First-principles data

ZnCdO2 (P4/mmm) was studied in DFT-PBEsol, where its cell volume V equals 45.97 Å³ and its number of formula units Z equals 1.

Within PET-OMat-S (machine-learned potential), zinc-blende Si₀.₅Ge₀.₅ is found to have a cell volume V (8 atoms) of 175.6 Å³.

SmMnGe (P4/nmm) was studied in DFT-PBEsol, where its cell volume V (Z = 2) equals 115.2 Å³ and its volume per atom equals 19.20 Å³.

Rh4 Sb3 Sn1 Ti4 (P4̄3m, No. 215) was studied in DFT-r2SCAN, where its cell volume V equals 228.5 Å³ and its number of formula units Z equals 1.

Within DFT (LDA), Bi1 Sb1 Se1 Te2 (P2/m, No. 10) is found to have a cell volume V of 304.1 Å³ and a number of formula units Z of 2.

Hg1 Pb1 Se2 (P6̄m2, No. 187) was studied in rVV10, where its cell volume V (8 atoms) equals 292.1 Å³.

Within DFT (LDA), Al4 Ga1 In1 N6 (Cm, No. 8) is found to have a cell volume V of 266.1 Å³ and a number of atoms in the cell of 24.

anatase-type ZrO₂ was studied in rigid-ion Morse (force field), where its cell volume V equals 171.0 Å³ and its number of formula units Z equals 4.

Co2 Th1 Y1 (I4₁md, No. 109) was studied in DFT-r2SCAN, where its cell volume V equals 334.1 Å³ and its number of formula units Z equals 4.

N2 S1 Zr2 (P3̄m1, No. 164) was studied in PET-MAD-S 1.6 (machine-learned potential), where its cell volume V equals 72.83 Å³ and its number of atoms in the cell equals 5.

Within DFT-HSE06, Cu3 Pt1 Rh2 (Pm, No. 6) is found to have a cell volume V (6 atoms) of 78.73 Å³.

Within DFT-r2SCAN, Sc3MgN (Pm-3m) is found to have a cell volume V (5 atoms) of 91.90 Å³ and a volume per atom of 18.38 Å³.

Within PET-OMat-S (machine-learned potential), MgAl (Fd-3m) is found to have a cell volume V of 311.6 Å³, a number of formula units Z of 8 and a volume per atom of 19.47 Å³.

Within DFT-r2SCAN, K1 La2 Te3 (P3̄m1, No. 164) is found to have a cell volume V (Z = 1) of 224.2 Å³.

Within HSE06+D3, C₁₈H₁₀Cl₂P₂ (P2₁/c, No. 14) is found to have a cell volume V (Z = 2) of 792.9 Å³ and a volume per atom of 12.39 Å³.

Within DFT-r2SCAN, Al1 Fe6 Ge1 (P4/mmm, No. 123) is found to have a cell volume V of 97.04 Å³ and a number of formula units Z of 1.

Within r²SCAN+D4, Au1 Bi4 Te3 (R3̄m, No. 166) is found to have a cell volume V (hexagonal axes, Z = 6) of 1576 Å³.

Within DFT (LDA), cubic CdSe (F4̄3m, No. 216) is found to have a cell volume V (Z = 4) of 220.3 Å³ and a volume per atom of 27.54 Å³.

Within PET-MAD-S 1.6 (machine-learned potential), WMo2N3 (P-6m2) is found to have a cell volume V (Z = 1) of 60.69 Å³ and a volume per atom of 10.12 Å³.

Within SevenNet-l3i5 (machine-learned potential), Br6 K2 Ta1 (Fm3̄m, No. 225) is found to have a cell volume V (36 atoms) of 1236 Å³ and a volume per atom of 34.34 Å³.

Ga1 In1 O3 (R3̄, No. 148) was studied in DFT-PBEsol, where its cell volume V (hexagonal axes, 30 atoms) equals 335.9 Å³ and its volume per atom equals 11.20 Å³.

Pt2 Si3 Zr1 (I4/mmm, No. 139) was studied in MACE-MPA-0 (machine-learned potential), where its cell volume V equals 397.7 Å³ and its number of atoms in the cell equals 24.

Within DFT-HSE06, La2Y2In2O (I4/mmm) is found to have a cell volume V (Z = 2) of 384.6 Å³ and a volume per atom of 27.47 Å³.

Within DFT-PBEsol, TiCoSi (Pnma) is found to have a cell volume V of 152.3 Å³ and a number of formula units Z of 4.

ScZr2TcGe2 (Immm) was studied in DFT-r2SCAN, where its cell volume V equals 218.0 Å³ and its number of atoms in the cell equals 12.

Within DFT-r2SCAN, Ir1 Rh1 W2 (P4/mmm, No. 123) is found to have a cell volume V (4 atoms) of 59.35 Å³.

C6 Ge1 Pb6 Sn1 (R3m, No. 160) was studied in DFT-r2SCAN, where its cell volume V (hexagonal axes) equals 850.4 Å³ and its number of formula units Z equals 3.

Within r²SCAN+rVV10, C₄H₆N₄O₇ (P1̄, No. 2) is found to have a cell volume V of 383.9 Å³, a number of formula units Z of 2 and a volume per atom of 9.140 Å³.

Within r²SCAN+D3(BJ), As4S5 (P21/m) is found to have a cell volume V (18 atoms) of 452.8 Å³ and a volume per atom of 25.16 Å³.

Within DFT-PBEsol, Fe1 Ga2 (Fddd, No. 70) is found to have a cell volume V of 305.4 Å³ and a number of atoms in the cell of 24.

In2B2AsBi3 (C2) was studied in r²SCAN+SOC, where its cell volume V (16 atoms) equals 417.5 Å³.

Within LAK, B2 Ca1 Se4 (Cccm, No. 66) is found to have a cell volume V of 609.0 Å³ and a number of atoms in the cell of 28.